crystal & symmetry & theory & result \\
\hline
RuAgSn₄ & I4/mcm, tetragonal & r2SCAN meta-GGA & unit cell volume (24 atoms) 513.6 Å³; volume per atom 21.40 Å³ \\
Sr₂SnPtO₆ & Fm3̄m, cubic & optB88-vdW & unit cell volume (Z = 4) 540.0 Å³ \\
NaCoCl₃ & Cmc2₁, orthorhombic & r2SCAN+D3(BJ) & unit cell volume 476.6 Å³; number of atoms in the cell 20 \\
In₂GaBP₄ & Pmm2, orthorhombic & HSE06 hybrid DFT & conventional cell volume (8 atoms) 162.0 Å³ \\
Nb₃CoAl₃Ge₂ & P6̄2m, hexagonal & HSE06 hybrid DFT & unit-cell volume 134.8 Å³; number of formula units Z 1 \\
HfSi₂CGe₂ & P3m1, trigonal & revPBE & cell volume V 119.8 Å³; number of atoms in the cell 6 \\
Ba4Bi2Se & I4/mmm & vdW-DF-cx & volume of the unit cell (Z = 2) 640.1 Å³ \\
Ni2NbIn & Fm-3m & r2SCAN meta-GGA & unit cell volume (16 atoms) 231.4 Å³; volume per atom 14.46 Å³ \\
SrLaTiO₄ & I4mm, tetragonal & SCAN & volume of the conventional unit cell 191.2 Å³; number of atoms in the cell 14 \\
rocksalt InN & Fm3̄m, cubic & TM & cell volume 100.8 Å³; number of atoms in the cell 8 \\
Nb₂MoSe₆ & C2/m, monoclinic & HSE06+D3(BJ) & unit cell volume 363.7 Å³; number of formula units Z 2; volume per atom 20.20 Å³ \\
Mg₂ZrTiO₆ & P2₁/c, monoclinic & MACE-MPA-0 (machine-learned potential) & cell volume 219.8 Å³; number of formula units Z 2 \\
DyNiOsSi2 & I-4m2 & r2SCAN meta-GGA & cell volume V 156.2 Å³; number of formula units Z 2; volume per atom 15.62 Å³ \\
ordered Zr₀.₅Hf₀.₅N & P4/mmm, tetragonal & DFT (PBEsol) & volume of the unit cell (4 atoms) 46.25 Å³ \\
Sr2ThCu2S5 & C2/m & HISS+SOC & unit-cell volume 451.5 Å³; number of formula units Z 2 \\
magnetoplumbite-type SrAl₁₂O₁₉ & - & r2SCAN+rVV10 & unit cell volume 586.2 Å³; number of formula units Z 2 \\
IrPdNi₂Si₄ & Pm, monoclinic & DFT (PBE) & conventional cell volume 109.2 Å³; number of atoms in the cell 8; volume per atom 13.65 Å³ \\
Hf₂ZnAl & Pmmm, orthorhombic & MACE-MPA-0 (machine-learned potential) & unit cell volume 73.36 Å³; number of formula units Z 1; volume per atom 18.34 Å³ \\
WNi2Pt2 & C2/m & DFT-LDA & unit-cell volume 129.9 Å³; number of atoms in the cell 10 \\
Sb₂ZrO₅ & Cmc2₁, orthorhombic & SevenNet-0 (machine-learned potential) & unit cell volume (32 atoms) 509.6 Å³ \\
GdMgAg & P6̄2m, hexagonal & DFT (PBE) & cell volume V (Z = 3) 219.6 Å³ \\
RbSbO₂ & C2/c, monoclinic & r2SCAN meta-GGA & unit-cell volume 339.7 Å³; number of atoms in the cell 16 \\
Rh₃IrAl₄ & P4/mmm, tetragonal & SevenNet-0 (machine-learned potential) & unit cell volume 108.8 Å³; number of atoms in the cell 8 \\
Ba2MgIn3 & Cm & MACE-MPA-0 (machine-learned potential) & unit cell volume (Z = 2) 398.6 Å³; volume per atom 33.22 Å³ \\